crystal, space group, measured, theory, remark, result
Rb4Y3ScTe8, R-3m, -, r2SCAN+rVV10, -, E_hull 6 meV per atom; atomisation energy per atom 4.15 eV atom⁻¹; D_calc 4.82 g/cc; ΔHf (incl. SOC) -1.600 eV atom⁻¹
Cs2RuCl5F, I4mm, -, r2SCAN+rVV10, -, E_hull 11 meV per atom; atomisation energy per atom 3.52 eV atom⁻¹; D_calc 3.69 g/cc
BaMnO2Br, Cmcm, -, r2SCAN+U, -, E_hull 0.0 meV per atom; D_calc 4.57 g/cc
Sc6PuO12, R-3, -, r2SCAN+U, -, E_hull 38 meV per atom; D_calc 5.23 g/cc
Sr2MnZrS5, Cmc21, -, r²SCAN, -, E_hull 19 meV per atom; atomisation energy per atom 4.97 eV atom⁻¹; D_calc 3.81 g/cc
MnFeCl6, C2/m, -, r2SCAN+U+rVV10, -, E_hull 52 meV per atom; D_calc 3.00 g/cc
K2NiSb2, Cmcm, -, r2SCAN+rVV10, -, E_hull 34 meV per atom; atomisation energy per atom 2.89 eV atom⁻¹; D_calc 4.16 g/cc; ΔHf (incl. SOC) -0.422 eV atom⁻¹
SnF4 (tin(IV) fluoride), P21/c, "SnF4 (I4/mmm): cohesive energy 3.69 eV per atom (heats of formation), formation enthalpy -1188 kJ/mol (298.15 K); SnF4 (tetragonal, I4/mmm): density 4.78 g/cm³ (298 K)", r2SCAN+rVV10, -, E_hull 30 meV per atom; atomisation energy per atom 4.05 eV atom⁻¹; D_calc 4.83 g/cc; ΔHf (incl. SOC) -2.638 eV atom⁻¹
AgCdCl6, P-1, -, r2SCAN+rVV10, -, E_hull 36 meV per atom; atomisation energy per atom 2.31 eV atom⁻¹; D_calc 3.32 g/cc
Sr8CuIn2, C2/m, -, r²SCAN, -, E_hull 62 meV per atom; atomisation energy per atom 2.30 eV atom⁻¹; D_calc 3.75 g/cc
Tl2AgCu2F7, I4/mmm, -, r2SCAN+U, -, E_hull 37 meV per atom; D_calc 7.17 g/cc; ΔHf (incl. SOC) -1.741 eV atom⁻¹
Sr2ZnTe3, Pnma, -, r2SCAN+rVV10, -, E_hull 68 meV per atom; atomisation energy per atom 3.65 eV atom⁻¹; D_calc 5.32 g/cc; ΔHf (incl. SOC) -1.462 eV atom⁻¹
Na4ZnMnO6, C2, -, r2SCAN+U, -, E_hull 77 meV per atom; D_calc 3.95 g/cc
SmTbY2N4, P2/m, -, r²SCAN, 4f levels left out, E_hull 7 meV per atom; D_calc 7.46 g/cc
arsenopyrite-type iridium pernitride, -, -, r²SCAN, -, E_hull 323 meV per atom; atomisation energy per atom 5.26 eV atom⁻¹; D_calc 13.31 g/cc; ΔHf (incl. SOC) 0.313 eV atom⁻¹
MgCr2Te4, Fd-3m, -, r2SCAN+rVV10, -, E_hull 16 meV per atom; atomisation energy per atom 3.36 eV atom⁻¹; D_calc 5.48 g/cc; ΔHf (incl. SOC) -0.594 eV atom⁻¹
Sr8CuW3O18, P-1, -, r2SCAN+U, -, E_hull 31 meV per atom; D_calc 6.23 g/cc
Ba2Cd2O2SeS, P3m1, -, r2SCAN+rVV10, -, E_hull 2 meV per atom; atomisation energy per atom 4.23 eV atom⁻¹; D_calc 5.50 g/cc
NaPbAs, P63mc, -, r2SCAN+rVV10, -, E_hull 0.0 meV per atom; atomisation energy per atom 2.80 eV atom⁻¹; D_calc 6.05 g/cc; ΔHf (incl. SOC) -0.346 eV atom⁻¹
TiV(PO4)2, P1, -, r2SCAN+U, -, E_hull 10 meV per atom; D_calc 3.26 g/cc
PuI3 (plutonium triiodide), Cmcm, "density 6.92 g/cm³, formation enthalpy -133 kcal/mol (298 K)", r2SCAN+rVV10, -, E_hull 0.0 meV per atom; atomisation energy per atom 3.44 eV atom⁻¹; D_calc 6.93 g/cc; ΔHf (incl. SOC) -1.382 eV atom⁻¹
La3BiSn4O14, R-3m, -, r²SCAN, -, E_hull 2 meV per atom; atomisation energy per atom 5.56 eV atom⁻¹; D_calc 7.18 g/cc; ΔHf (incl. SOC) -2.489 eV atom⁻¹
Li2NpHfO6, P21/c, -, r²SCAN, -, E_hull 65 meV per atom; atomisation energy per atom 6.11 eV atom⁻¹; D_calc 7.44 g/cc; ΔHf (incl. SOC) -3.050 eV atom⁻¹
C18H16ClNO, P21, -, r2SCAN+rVV10, -, E_hull 269 meV per atom; atomisation energy per atom 5.02 eV atom⁻¹; D_calc 1.39 g/cc